Formula & Symmetry & Theory & Remark & Result \\
\hline
Co$_2$NiCu$_6$ & P-3m1 & r2SCAN & - & conventional cell volume (Z = 1) 100.7 Å³ \\
ScFeCo & Imma & r2SCAN & - & conventional cell volume (Z = 4) 170.9 Å³ \\
Ni$_4$HCl & P2/m & revPBE & - & conventional cell volume (6 atoms) 77.09 Å³ \\
tetragonal MgFeNi2C & P4/mmm & r2SCAN & doubtful & conventional cell volume (5 atoms) 55.92 Å³ \\
AgPd$_2$Pt$_5$ & Amm2 & PET-OMAD-S (machine-learned potential) & - & conventional cell volume 241.0 Å³; number of formula units Z 2; volume per atom 15.06 Å³ \\
TaNbMo$_2$Se$_8$ & Pmm2 & optB88-vdW & - & conventional cell volume 268.3 Å³; number of atoms in the cell 12 \\
ScAl3O6 & R3 & r2SCAN & - & conventional cell volume (hexagonal axes) 275.7 Å³; number of formula units Z 3; volume per atom 9.190 Å³ \\
CdZnSn$_2$Sb$_4$ & I-42m & r2SCAN+rVV10 & - & conventional cell volume 522.2 Å³; number of atoms in the cell 16 \\
LiY$_5$Sn$_3$ & P6$_3$/mcm & PBE & - & conventional cell volume 483.1 Å³; number of atoms in the cell 18; volume per atom 26.84 Å³ \\
tricesium arsenide & Cmcm & r2SCAN & - & conventional cell volume (Z = 4) 702.9 Å³ \\
SrYO & C2/m & r2SCAN+rVV10 & - & conventional cell volume (Z = 8) 777.6 Å³ \\
KGa3SnP4 & P3m1 & r2SCAN+rVV10 & - & conventional cell volume 204.8 Å³; number of atoms in the cell 9; volume per atom 22.75 Å³ \\
TaAlCoCu$_3$ & R3m & r2SCAN & - & conventional cell volume (hexagonal axes, 18 atoms) 229.0 Å³; volume per atom 12.72 Å³ \\
Zr$_4$C$_2$O$_3$ & R-3m & r2SCAN & - & conventional cell volume (hexagonal axes) 332.9 Å³; number of atoms in the cell 27 \\
TaMo$_2$Mn & Immm & r2SCAN+rVV10 & - & conventional cell volume (8 atoms) 119.0 Å³; volume per atom 14.88 Å³ \\
Fr2LiGdBr6 & Fm-3m & r2SCAN+rVV10 & - & conventional cell volume 1354 Å³; number of atoms in the cell 40; volume per atom 33.86 Å³ \\
ScIn2GaAl2N6 & Cm & PET-OMat-S (machine-learned potential) & - & conventional cell volume (24 atoms) 315.7 Å³ \\
HfMo$_5$ & Cmmm & r2SCAN & - & conventional cell volume (12 atoms) 196.0 Å³ \\
CuPSe & Pmn2$_1$ & PBEsol & - & conventional cell volume (Z = 2) 102.0 Å³ \\
PbSb2O6-type SrSb2O6 & P-31m & MACE-MPA-0 (machine-learned potential) & - & conventional cell volume 135.4 Å³; number of formula units Z 1; volume per atom 15.04 Å³ \\
Bi$_{14}$O$_{20}$(SeO$_4$) & P1 & r2SCAN & - & conventional cell volume 660.7 Å³; number of atoms in the cell 39; volume per atom 16.94 Å³ \\
TaRuO$_4$ & P2$_1$/c & PBE & - & conventional cell volume (12 atoms) 125.0 Å³; volume per atom 10.42 Å³ \\
GeO2 & Pa-3 & PBEsol & - & conventional cell volume (Z = 4) 104.5 Å³ \\
YCI & C2/m & r2SCAN+rVV10 & - & conventional cell volume 294.5 Å³; number of formula units Z 4 \\
Mn$_2$FeO$_3$ & C2/m & r2SCAN+U & - & conventional cell volume 128.4 Å³; number of formula units Z 2; volume per atom 10.70 Å³ \\
PtTe & P4$_2$/mmc & SCAN & - & conventional cell volume (Z = 2) 102.6 Å³; volume per atom 25.65 Å³ \\
ZnGeS2 & Pnma & r2SCAN & - & conventional cell volume (16 atoms) 348.3 Å³ \\
YScIn$_2$N$_4$ & Pmmm & PBEsol & - & conventional cell volume 101.8 Å³; number of formula units Z 1 \\
monoclinic ordered In0.25Ga0.25Al0.5P0.5Sb0.5 & P2 & r2SCAN & - & conventional cell volume (8 atoms) 206.9 Å³; volume per atom 25.86 Å³ \\
Na$_3$GaH$_6$ & Fm-3m & HSE12s & - & conventional cell volume (Z = 4) 466.0 Å³ \\
TiAl$_7$ & Fm-3m & EAM (force field) & - & conventional cell volume 539.6 Å³; number of atoms in the cell 32 \\
GeSiO$_4$ & P-6m2 & PET-OMAD-S (machine-learned potential) & - & conventional cell volume 227.0 Å³; number of formula units Z 2 \\